Calculated properties

LaRu3B2 in P6/mmm was studied in r2SCAN, where its λ equals 0.68, its relative contribution of the three lowest phonon branches to λ equals 43 %, its superconducting critical temperature Tc equals 3.4 K, its Tc (anisotropic) equals 4.3 K, its superconducting transition temperature from the McMillan formula equals 4.0 K and its superconducting transition temperature from the Allen–Dynes formula equals 4.2 K.
WGe2 in I4/mmm was studied in PBEsol + spin-orbit coupling, where its λ equals 0.40, its relative contribution of the three lowest phonon branches to λ equals 63 %, its superconducting critical temperature Tc equals 0.30 K, its Tc (anisotropic) equals 0.37 K, its superconducting transition temperature from the McMillan formula equals 0.33 K and its superconducting transition temperature from the Allen–Dynes formula equals 0.34 K.
Within r2SCAN, Al12Mg17 in I-43m is found to have a λ of 0.30, a relative contribution of the three lowest phonon branches to λ of 12 %, a superconducting critical temperature Tc of 0.00 K, a Tc (anisotropic) of 0.00 K, an electronic specific heat coefficient γ including electron-phonon enhancement of 29 mJ/(K² mol of formula units) and a density of states at the Fermi level for both spins of 0.33 per eV per atom.